When interstitial H in Ga2TeS2 (space group I41md) (in the growth that favours it most) is calculated with r2SCAN+rVV10 with HSE06 band edges, the formation energy with Fermi level in mid gap is 1.79 eV.
We ran r2SCAN with HSE06 band edges on a Cu self-interstitial in AgCuS (silver copper sulfide) (space group Pnma) (Δμ at the growth limit of lowest defect ΔH_f) and found that its formation energy with Fermi level in mid gap is 0.78 eV.
When Br on the Se site in SiSe2 (silicon diselenide) (space group P21/c) (Wyckoff site 4e at 0.28, 0.03, 0.62, growth conditions giving the lowest defect formation energy) is calculated with r2SCAN+rVV10 with HSE06 band edges, the formation energy with Fermi level in mid gap is 1.19 eV.
We ran r2SCAN with HSE06 band edges on vanadium on the Mg site in Mg3SeS2 (space group Immm) (4i site at (0, 0, 0.33), under the growth conditions most favorable for the defect) and found that its formation energy with Fermi level in mid gap is 0.31 eV.
When Te vacancy in HgCd3Te4 (space group P-4m2) (site 2g at 0 0.5 0.13, in the growth that favours it most) is calculated with r2SCAN+rVV10 with HSE06 band edges, the formation energy with Fermi level in mid gap is 1.32 eV.
When F on the O site in C6H6AgNO3S (space group P21/c) (Wyckoff position 4e at (0.11, 0.5, 0.76), chemical potentials fixed by the host's decomposition products) is calculated with r2SCAN+rVV10 with HSE06 band edges, the formation energy with Fermi level in mid gap is 1.61 eV.
We ran r2SCAN with HSE06 band edges on N on O's site in Ba2SrWO6 (space group R-3) (in the growth that favours it most) and found that its formation energy with Fermi level in mid gap is 1.78 eV.
When Au on the Ga site in zinc-blende gallium(III) arsenide (Δμ at the growth limit of lowest defect ΔH_f) is calculated with r2SCAN with HSE06 band edges, the formation energy with Fermi level in mid gap is 1.20 eV.